Simulation summary

Crystal	Space group	System	Method	Remark	Result
InPb2Tl	R-3m	-	PBEsol, harmonic	-	minimum PBEsol ω_opt at Γ (< 0 if imaginary) 22 cm-1; PBEsol maximum zone-center phonon frequency without the nonanalytic term 99 cm-1; min ωph(q) over cell-doubling q (PBEsol, < 0 if imaginary) 12 cm-1; most negative imaginary-mode wavenumber calculated with the PBEsol functional (0 if none) 0 cm-1; PBEsol highest phonon frequency ω_max 99 cm-1; PBEsol mean phonon frequency ⟨ω⟩ 53 cm-1
Cs3B2C6	R-3m	(0001) surface, another cut	r2SCAN+rVV10	-	electron work function 1.8 eV
Na3S3SbSe	R3m	-	r2SCAN	-	εs 14
AgLiS	P4_2/ncm	-	r2SCAN	-	theoretical density 4.31 g/cm³; decomposition energy (negative if stable) -8 meV atom⁻¹; E_coh 3.29 eV/atom
In6S3Se2Te	Cm	2D sheet, 2 layers	r2SCAN+D3(BJ)	doubtful: it includes the strain energy of another functional's geometry	energy of cleavage 0.2 J m-2
Hf2TaNbC4	P4/mmm	-	MACE-MPA-0 (machine-learned potential)	-	softest optical mode frequency at q = 0 (negative if unstable) 111.8 cm-1
Ge2Ni2Sr	I4/mmm	-	r2SCAN	-	mean atomic volume 18 Å3/atom
AgCs	Fm-3m	-	r2SCAN	-	net magnetization 0.0 μB per atom